DFT results

crystal & space group & method & remark & result \\
\hline
BaMn2As2 & I4/mmm & r2SCAN meta-GGA & - & net magnetic moment 0.00 μB per formula unit \\
tetragonal Cr1 Cu3 Ti4 & No. 123 & MVS & another spin order may be lower & net magnetic moment 2.61 μB/formula unit \\
orthorhombic Ce1 Eu1 F6 & No. 38 & r2SCAN meta-GGA & - & magnetic moment per formula unit 7.00 μB \\
Li2Cr3NbO8 & P63mc & r2SCAN+U & - & magnetic moment 0.00 μB per formula unit \\
orthorhombic B2 Cs1 Ni2 & No. 63 & r2SCAN meta-GGA & - & total spin moment 0.00 μB/formula unit \\
hexagonal Sb3 Se1 Ti5 & No. 193 & DFT (PBEsol) & - & total spin moment per formula unit 0.00 μB \\
NpN & Fm-3m & DFT (PBEsol) & another spin order may be lower & magnetic moment 2.80 μB per formula unit \\
FeCoNi & P3m1 & DFT (PBEsol) & another spin order may be lower & net magnetic moment 4.81 μB per formula unit \\
monoclinic Al3 La2 Ni7 & No. 10 & r2SCAN+rVV10 & - & total spin moment per formula unit 0.00 μB \\
YAlCO & R-3m & r2SCAN+rVV10 & - & net moment per formula unit 0.00 μB \\
trigonal F6 Ir1 K1 Tl1 & No. 163 & r2SCAN meta-GGA & - & total magnetic moment per formula unit 0.00 μB \\
cubic Er3 Ga1 O1 & No. 221 & DFT (PBEsol) & another spin order may be lower & magnetic moment 7.18 μB/formula unit \\
tetragonal Ag3 Ga1 I2 Te2 & No. 115 & r2SCAN+rVV10 & - & magnetic moment 0.00 μB/formula unit \\
triclinic Ag1 F8 K2 Sn1 & No. 2 & r2SCAN meta-GGA & - & magnetic moment per formula unit 0.00 μB \\
rhombohedral Cs2 Pd3 Se5 & No. 166 & HSEsol & - & total spin moment per formula unit 0.00 μB \\
orthorhombic Co2 Re1 Si2 V1 & No. 44 & r2SCAN meta-GGA & - & total spin moment 0.00 μB/formula unit \\
cubic Ga1 Ho4 S3 & No. 221 & r2SCAN meta-GGA & 4f moments left out & total spin moment 0.00 μB/formula unit \\
ZrTi2Co & Cmcm & r2SCAN meta-GGA & - & total magnetic moment 0.00 μB/formula unit \\
tetragonal Au3 Mn2 & No. 139 & r2SCAN meta-GGA & - & total spin moment 0.00 μB per formula unit \\
cubic Bi1 O1 Ra3 & No. 221 & r2SCAN+rVV10 & - & magnetic moment 0.00 μB/formula unit \\
rhombohedral Fe3 Mn1 Ni1 & No. 160 & DFT (PBEsol) & doubtful & total spin moment per formula unit 0.49 μB \\
SrHgTi2O6 & R3 & r2SCAN meta-GGA & - & net magnetic moment 0.00 μB per formula unit \\
monoclinic O24 Sm2 Sr21 & No. 10 & r2SCAN meta-GGA & 4f moments left out & net moment per formula unit 0.00 μB \\
Pb9TiO11 & P4 & r2SCAN+rVV10 & - & M$_{tot}$ per f.u. 0.00 μB \\
magnetite (triiron tetraoxide) & - & r2SCAN+rVV10 & - & magnetic moment 14.0 μB/formula unit \\
tetragonal Au4 In1 Mn3 & No. 139 & mBEEF & not the ground state & magnetic moment 12.97 μB per formula unit \\
hexagonal Mn1 S1 Te1 & No. 187 & DFT-LDA & not the ground state & total magnetic moment 2.52 μB per formula unit \\
tetragonal zirconium orthogermanate (ZrGeO$_{4}$) & No. 113 & DFT (PBE) & - & magnetic moment 0.00 μB per formula unit \\
monoclinic Fe1 Mn1 Ni4 & No. 12 & r2SCAN meta-GGA & - & magnetic moment 9.07 μB per formula unit \\
hexagonal Br12 La3 Pu1 & No. 174 & DFT (PBEsol) & another spin order may be lower & net magnetic moment 5.00 μB/formula unit \\
tetragonal Pd1 Pt1 Se2 & No. 84 & r2SCAN meta-GGA & - & total spin moment per formula unit 0.00 μB \\
orthorhombic molybdenum boron carbide (Mo$_{2}$BC) & No. 63 & DFT (PBEsol) & - & net magnetic moment 0.00 μB/formula unit \\